Computed values

AsRuTe in P2<sub>1</sub>/c by Boltzmann equation in r2SCAN+rVV10 → proportion of κ<sub>L</sub> due to wave-like phonon tunnelling at 300 K (Boltzmann equation, r2SCAN) 0.46 %, κ<sub>L</sub>,max/κ<sub>L</sub>,min at 300 K (r2SCAN, BTE) 1.17, lattice thermal conductivity along the least conductive direction at 300 K (BTE, r2SCAN) 22.07 W/(m·K), ⟨Γ/ω⟩ (phonon BTE, r2SCAN, 300 K) 0.19 %, average lattice thermal conductivity at 300 K (r2SCAN+rVV10) 24.23 W/(m·K)
tetragonal O<sub>2</sub>Zr by Boltzmann equation in r2SCAN → proportion of κ<sub>L</sub> due to wave-like phonon tunnelling at 300 K (Boltzmann equation, r2SCAN) 9.00 %, κ<sub>L</sub>,max/κ<sub>L</sub>,min at 300 K (r2SCAN, BTE) 1.37, lattice thermal conductivity along the least conductive direction at 300 K (BTE, r2SCAN) 4.38 W/(m·K), ⟨Γ/ω⟩ (phonon BTE, r2SCAN, 300 K) 5.10 %, average κ<sub>L</sub> at 300 K (BTE, r2SCAN) 5.47 W/(m·K), average lattice thermal conductivity at 300 K for a grain size of 20 nm (r2SCAN) 3.99 W/(m·K); vs measured: thermal conductivity = 3 W/(m K) (tetragonal, ceramic, yttria-stabilised (Y-TZP))
K<sub>2</sub>SnTe<sub>3</sub> in Cmce by Boltzmann equation in r2SCAN+rVV10 → proportion of κ<sub>L</sub> due to wave-like phonon tunnelling at 300 K (Boltzmann equation, r2SCAN) 15.00 %, κ<sub>L</sub>,max/κ<sub>L</sub>,min at 300 K (r2SCAN, BTE) 1.33, lattice thermal conductivity along the least conductive direction at 300 K (BTE, r2SCAN) 0.53 W/(m·K), ⟨Γ/ω⟩ (phonon BTE, r2SCAN, 300 K) 3.10 %, average lattice thermal conductivity at 300 K (r2SCAN+rVV10) 0.64 W/(m·K)
ordered Sc<sub>2</sub>Te<sub>0.5</sub>S<sub>2.5</sub> in C2/m by Boltzmann equation in r2SCAN → proportion of κ<sub>L</sub> due to wave-like phonon tunnelling at 300 K (Boltzmann equation, r2SCAN) 5.00 %, ⟨Γ/ω⟩ (phonon BTE, r2SCAN, 300 K) 1.80 %